DFT results

formula, symmetry, method, result
C₉H₆OS, Pc, r²SCAN+rVV10, unit cell volume (34 atoms) 350.9 Å³; volume per atom 10.32 Å³
Sc₂Ir₅SiB₂, P4/mbm, r²SCAN, unit cell volume (Z = 2) 262.2 Å³
Ca₇Al₅Si₅H₃, P-6m2, r²SCAN, unit cell volume 418.8 Å³; number of formula units Z 1; volume per atom 20.94 Å³
MgZnO2, P-6m2, LDA, unit cell volume (4 atoms) 42.90 Å³
RhCd2Zn3, P4/mmm, r²SCAN+SOC, unit cell volume (6 atoms) 97.05 Å³
Cd₃STe₂, Cm, Stillinger-Weber (force field), unit cell volume 736.9 Å³; number of atoms in the cell 24
OsFe₃B₄, Pm, PET-OMat-S (machine-learned potential), unit cell volume (8 atoms) 69.00 Å³; volume per atom 8.625 Å³
BaSnO3, Cmcm, PBEsol, unit cell volume 288.2 Å³; number of atoms in the cell 20
BeGa₂Te₄, I-4, r²SCAN+rVV10, unit cell volume (Z = 2) 396.5 Å³
wurtzite indium monoantimonide, -, PBEsol, unit cell volume 137.5 Å³; number of atoms in the cell 4; volume per atom 34.37 Å³
disodium peroxide (Na₂O₂), Cmce, PBE, unit cell volume (Z = 4) 215.7 Å³
KH4F5, P4/nbm, r²SCAN+rVV10, unit cell volume (20 atoms) 237.4 Å³
LaTeF, P4/nmm, PBEsol, unit cell volume (Z = 2) 136.3 Å³; volume per atom 22.72 Å³
IrNiCuAl₃, P4mm, r²SCAN, unit cell volume (6 atoms) 76.13 Å³; volume per atom 12.69 Å³
Zr₃Se₂S₄, P-1, r²SCAN+D3(BJ), unit cell volume 213.8 Å³; number of formula units Z 1
Ir₂TaGa, P4/mmm, r²SCAN, unit cell volume (Z = 1) 59.16 Å³; volume per atom 14.79 Å³
NiNb2O6, C2/m, r²SCAN, unit cell volume 217.2 Å³; number of atoms in the cell 18; volume per atom 12.07 Å³
Ca₂CdZnSe₄, I-42m, r²SCAN, unit cell volume 484.2 Å³; number of formula units Z 2; volume per atom 30.26 Å³
Zn₂SnGeN₄, Pc, r²SCAN, unit cell volume (16 atoms) 198.7 Å³
Mn4C2PSe, P-6m2, PBEsol, unit cell volume 84.54 Å³; number of atoms in the cell 8
CdI2-type MgBr2, P-3m1, PET-OMat-S+D3(BJ) (machine-learned potential), unit cell volume (Z = 1) 78.85 Å³
RhCu, Pmmn, r²SCAN, unit cell volume 51.32 Å³; number of atoms in the cell 4
Rb₂ReBr₅Cl, I4mm, r²SCAN+rVV10, unit cell volume (Z = 2) 552.6 Å³
CuGaSeS, Cc, PET-OMAD-S (machine-learned potential), unit cell volume 316.7 Å³; number of formula units Z 4; volume per atom 19.79 Å³
Tl₂PbZnBr₆, P1, r²SCAN+rVV10, unit cell volume (10 atoms) 343.3 Å³
Al5P2As3, I-4m2, r²SCAN, unit cell volume 437.6 Å³; number of formula units Z 2
BaCoO2, Cmce, r²SCAN, unit cell volume 504.3 Å³; number of atoms in the cell 32
NaCdF₄, P2₁/c, r²SCAN, unit cell volume (12 atoms) 176.6 Å³
hexagonal La2O3, P-3m1, r²SCAN, unit cell volume 81.90 Å³; number of atoms in the cell 5; volume per atom 16.38 Å³
MgCoSn₂O₆, R3, PBEsol, unit cell volume (hexagonal axes) 338.9 Å³; number of atoms in the cell 30; volume per atom 11.30 Å³
Ti₄Hf₄CN₇, Amm2, PBEsol, unit cell volume (Z = 2) 338.9 Å³
Na₃La₂ScTe₆, C2/m, r²SCAN+rVV10, unit cell volume (Z = 2) 774.7 Å³